monoclinic Fe2O3(OH) (space group C2/m, monoclinic) by r²SCAN+U -> cell volume V 251.4 Å³, number of formula units Z 4, volume per atom 8.980 Å³
CsCl-type CaPd by mBEEF -> cell volume V 44.81 Å³, number of formula units Z 1
tetragonal Ag4Se3 (space group I4_1/amd, tetragonal) by HISS -> cell volume V (28 atoms) 788.7 Å³
Tl2GeIBrCl2 (space group I4mm) by r²SCAN+rVV10 -> cell volume V 448.3 Å³, number of atoms in the cell 14, volume per atom 32.02 Å³